{"formula": "cubic AlBa2O6Ta", "sg": "Fm-3m", "xc": "SevenNet-0 (machine-learned potential)", "conventional cell volume (40 atoms) [Å³]": 523.6}
{"formula": "triclinic Hf2Nb5S12V", "sg": "P1", "xc": "MACE-MPA-0 (machine-learned potential)", "conventional cell volume (20 atoms) [Å³]": 421.6}
{"formula": "orthorhombic H2PbSr3", "sg": "Cmcm", "xc": "HSE", "conventional cell volume [Å³]": 661.9, "number of atoms in the cell": 24}
{"formula": "monoclinic B8CrNb", "sg": "C2/m", "xc": "PET-OMat-S (machine-learned potential)", "conventional cell volume (20 atoms) [Å³]": 167.8, "volume per atom [Å³]": 8.390}
{"formula": "hexagonal LaSi2Zn3", "sg": "P6/mmm", "xc": "revTPSS", "conventional cell volume [Å³]": 104.2, "number of atoms in the cell": 6}
{"formula": "trigonal Al2CaSi2", "sg": "P-3m1", "xc": "AM05", "conventional cell volume [Å³]": 102.9, "number of atoms in the cell": 5}
{"formula": "hexagonal CaMgSi", "sg": "P6_3/mmc", "xc": "r²SCAN", "conventional cell volume [Å³]": 136.8, "number of atoms in the cell": 6, "volume per atom [Å³]": 22.80}
{"formula": "orthorhombic BaCoO2", "sg": "Cmme", "xc": "SevenNet-0 (machine-learned potential)", "conventional cell volume [Å³]": 250.5, "number of formula units Z": 4}
{"formula": "monoclinic AsNOTh2", "sg": "Cm", "xc": "r²SCAN", "conventional cell volume (40 atoms) [Å³]": 799.2}
{"formula": "orthorhombic Co2Ni2PdSi10", "sg": "Imm2", "xc": "PET-OMat-S (machine-learned potential)", "conventional cell volume [Å³]": 407.4, "number of formula units Z": 2}
{"formula": "monoclinic NbNi2PtSi4", "sg": "Pm", "xc": "GGA-PBEsol", "conventional cell volume [Å³]": 111.6, "number of formula units Z": 1, "volume per atom [Å³]": 13.96}
{"formula": "orthorhombic Ag2MgSe4Te", "sg": "Cmmm", "xc": "GGA-PBEsol", "conventional cell volume [Å³]": 347.2, "number of formula units Z": 2}
{"formula": "1T-Se2Ta", "sg": "P-3m1", "xc": "HSE06+D3(BJ)", "conventional cell volume (Z = 1) [Å³]": 60.69, "volume per atom [Å³]": 20.23}
{"formula": "orthorhombic Al3Ga2N5", "sg": "Imm2", "xc": "LDA", "conventional cell volume (20 atoms) [Å³]": 215.6}
{"formula": "stannite-type Cu2MgS4Sn", "xc": "r2SCAN+rVV10", "conventional cell volume [Å³]": 325.9, "number of atoms in the cell": 16}
{"formula": "orthorhombic Bi4Ca3", "sg": "Cmcm", "xc": "r2SCAN+rVV10", "conventional cell volume [Å³]": 892.9, "number of atoms in the cell": 28}
{"formula": "Hg2I3Br", "sg": "Pmm2", "xc": "r2SCAN+D3", "conventional cell volume (6 atoms) [Å³]": 232.9}
{"formula": "trigonal SiSn", "sg": "P3m1", "xc": "GGA-PBEsol", "conventional cell volume [Å³]": 538.3, "number of atoms in the cell": 20, "volume per atom [Å³]": 26.91}
{"formula": "CrB-type SiZr", "xc": "BEEF-vdW", "conventional cell volume [Å³]": 141.2, "number of atoms in the cell": 8}
{"formula": "orthorhombic Ag2PbSe3", "sg": "Cmc2_1", "xc": "GGA-PBEsol", "conventional cell volume (24 atoms) [Å³]": 671.4, "volume per atom [Å³]": 27.97}
{"formula": "NbTaC2", "sg": "P4/mmm", "xc": "MACE-MPA-0 (machine-learned potential)", "conventional cell volume [Å³]": 45.24, "number of atoms in the cell": 4, "volume per atom [Å³]": 11.31}
{"formula": "monoclinic CGe", "sg": "Cm", "xc": "GGA-PBE", "conventional cell volume (20 atoms) [Å³]": 246.1, "volume per atom [Å³]": 12.31}
{"formula": "W2TlInO2Br8", "sg": "P-1", "xc": "rev-vdW-DF2", "remark": "doubtful: it relaxed to a cell whose proportions differ from the given one's by over 8%", "conventional cell volume [Å³]": 364.0, "number of atoms in the cell": 14}
{"formula": "orthorhombic AsEuLi", "sg": "Pnma", "xc": "r²SCAN", "conventional cell volume (Z = 4) [Å³]": 262.8}